Simulation summary

Compound & Space group & Theory & Result \\
\hline
Au3 Mg1 & I4/mmm, No. 139 & r²SCAN & absorptive part of the interband relative permittivity at 3 eV 7.7; absorptive part of the interband relative permittivity at 5 eV 4.3 \\
ErCu4Ag & F-43m & r²SCAN & absorptive part of the interband relative permittivity at 0.5 eV 157; absorptive part of the interband relative permittivity at 0.75 eV 55; absorptive part of the interband relative permittivity at 1 eV 20; absorptive part of the interband relative permittivity at 1.25 eV 10; absorptive part of the interband relative permittivity at 1.5 eV 11; absorptive part of the interband relative permittivity at 2 eV 22 \\